DFT results

NaLiZnS<sub>2</sub> in P3m1, #156 / DFT-PBEsol / volume of the conventional unit cell (5 atoms) 89.62 Å³
AlHSe in P2<sub>1</sub>/c, #14 / r²SCAN+rVV10 / cell volume (24 atoms) 402.7 Å³ / volume per atom 16.78 Å³